{"compound": "orthorhombic Y₇Co₂Se₂", "space_group": "Imm2, #44", "method": "r2SCAN meta-GGA", "average Co spin magnetic moment within the atomic sphere [μ_B]": 1.34}
{"compound": "orthorhombic Mg₄Sn₃", "space_group": "Immm, #71", "method": "r2SCAN meta-GGA", "ΔEf [eV/atom]": -0.1}
{"compound": "orthorhombic SrZn₄", "space_group": "Cmcm, #63", "method": "r2SCAN meta-GGA", "ωp [eV]": 5.05, "vF,rms [×10⁵ m/s]": 6.22, "product of resistivity and mean free path [×10⁻¹⁶ Ω m²]": 13.2, "smallest intraband plasma frequency [eV]": 4.64, "ωp,max [eV]": 5.51, "resistivity × MFP along the best axis [×10⁻¹⁶ Ω m²]": 11.2}
{"compound": "Li2Ba2PtO6", "space_group": "R-3m", "method": "r2SCAN meta-GGA", "Pt spin moment magnitude (with SOC) [μ_B]": 0.51, "O spin moment magnitude (with SOC) [μ_B]": 0.13, "net spin magnetic moment including spin–orbit interaction [μB per formula unit]": 1.64}
{"compound": "PtAlTaO6", "space_group": "P42nm", "system": "electrons", "method": "r2SCAN with spin–orbit coupling", "thermopower at 300 K for a doping level of 1e+18 cm⁻³ [μV K⁻¹]": -432, "thermopower at 300 K for a doping level of 1e+19 cm⁻³ [μV K⁻¹]": -240, "thermopower at 300 K for a doping level of 1e+20 cm⁻³ [μV K⁻¹]": -88, "thermopower at 300 K for a doping level of 1e+21 cm⁻³ [μV K⁻¹]": -76}
{"compound": "LaAu2Li2", "space_group": "I4/mmm", "method": "r2SCAN meta-GGA", "V/N [Å3/atom]": 21}
{"compound": "C12H12CuN10O2", "space_group": "P21/c", "method": "r2SCAN+rVV10", "E_above_hull [meV atom⁻¹]": 246, "E_coh [eV/atom]": 4.89, "mass per unit volume [g/cm3]": 1.84}
{"compound": "(001) orthorhombic RbBF₄ surface", "space_group": "Pnma, #62", "system": "outermost layer F, subsurface F and Rb, from the bulk band edges", "method": "HSE06 hybrid DFT", "surface ionization potential (IP) [eV]": 10.5}